Computed values

CuNiAlF6 [P-31c, trigonal] / r²SCAN+U shifted to the HSE06 gap / RI (long-wavelength limit) 1.54 / optical dielectric constant 2.37 / index of refraction at 589 nm 1.59 / double refraction at long wavelengths 0.014 / 589 nm birefringence 0.011 / Abbe coefficient 8.5
Sc4C2F [R-3m, rhombohedral] / r2SCAN meta-GGA / Sc 3d PDOS at EF (states/eV/Sc atom) 0.78 / C 2p PDOS at EF (states/eV/C atom) 0.044 / F 2p PDOS at EF (states/eV/F atom) 0.021
AlWO4 [Cmmm], no spin / r2SCAN meta-GGA / density 7.68 g/cm^3 / energy of cohesion 6.48 eV atom⁻¹ / D(EF) 0.138 per eV per atom [lab value: AlWO4 (C2/m): density 7.69 g/cm³ (single crystal)]
PrFeSi [P4/nmm], no spin / r2SCAN meta-GGA / mean atomic volume 20 A^3/atom
Mg3MoN4 [C2/m], at 600 K / r2SCAN meta-GGA / κL 8.1 W m-1 K-1 / isotopically pure lattice thermal conductivity 8.2 W m-1 K-1 / lattice thermal conductivity including grain-boundary scattering (100 nm grains) 5.5 W m-1 K-1 / lattice component of thermal diffusivity 2.6 mm²/s / constant-volume volumetric heat capacity ρc_v 3.08 MJ/(m³ K) / heat-capacity-weighted anharmonic linewidth (% of frequency) 2.7
LaPd3O4 [Pm-3n, cubic] / r2SCAN meta-GGA / modulus of elasticity in shear 45.3 GPa / modulus of elasticity 126 GPa / Poisson's ratio σ 0.38 / density 8.38 g/cm^3 / inverse volume compressibility 182 GPa / universal elastic anisotropy (AU) 0.30
CoCr2Se4 [C2/m, monoclinic] / r2SCAN meta-GGA / electron DOS mass mde 10 m₀ / NC (300 K) 8.1e+20 per cm³ / spacing of the two lowest conduction bands in the spin channel of the CBM 0.40 eV / effective hole mass 0.85 m₀ / valence-band density-of-states effective mass 2.0 m₀ / effective density of states in the valence band at 300 K 7.2e+19 per cm³
FeRh5Ga2 [I4/mmm, tetragonal] / r2SCAN meta-GGA / Rh–Ga nearest-neighbor distance 2.56 Å / Fe–Rh nearest-neighbor distance 2.68 Å / Rh–Rh nearest-neighbor distance 2.68 Å